DFT results

La3Rh2CuIn3 (P-62m) | DFT (r2SCAN) | real part ε1 of the complex permittivity for 633 nm light -2.5 | optical dielectric constant (imaginary part, 633 nm) 19
Al2Cu6Ca3 (Im-3m, no. 229) | DFT (r2SCAN) | real part ε1 of the complex permittivity for 633 nm light -11 | optical dielectric constant (imaginary part, 633 nm) 11
AlCaSr (Cmcm, no. 63) | DFT (r2SCAN) | real part ε1 of the complex permittivity for 633 nm light -6.5 | optical dielectric constant (imaginary part, 633 nm) 9.6
Ga3ZnY2 (Imm2, no. 44) | DFT (r2SCAN) | real part ε1 of the complex permittivity for 633 nm light 0.63 | optical dielectric constant (imaginary part, 633 nm) 15
ScNi2Si2 (P4/nmm) | DFT (r2SCAN) | real part ε1 of the complex permittivity for 633 nm light 1.1 | optical dielectric constant (imaginary part, 633 nm) 14
Rh2CrMo (I4/mmm, no. 139) | DFT (r2SCAN) | real part ε1 of the complex permittivity for 633 nm light 6.8 | optical dielectric constant (imaginary part, 633 nm) 43
Ba3Ga2Al3 (P63/mmc) | DFT (r2SCAN) | real part ε1 of the complex permittivity for 633 nm light 3.5 | optical dielectric constant (imaginary part, 633 nm) 21
Rh3SmC (Pm-3m, no. 221) | DFT (r2SCAN) | real part ε1 of the complex permittivity for 633 nm light 16 | optical dielectric constant (imaginary part, 633 nm) 20
MnAl (Pnma) | DFT (r2SCAN) | real part ε1 of the complex permittivity for 633 nm light -0.36 | optical dielectric constant (imaginary part, 633 nm) 17
MgTa3B8 (P6/mmm) | DFT (r2SCAN) | real part ε1 of the complex permittivity for 633 nm light -7.0 | optical dielectric constant (imaginary part, 633 nm) 18
RuNiYGe2 (I-4m2, no. 119) | DFT (r2SCAN) | real part ε1 of the complex permittivity for 633 nm light -3.3 | optical dielectric constant (imaginary part, 633 nm) 13
Zn4Rh2La (P42/mnm, no. 136) | DFT (r2SCAN) | real part ε1 of the complex permittivity for 633 nm light -2.8 | optical dielectric constant (imaginary part, 633 nm) 20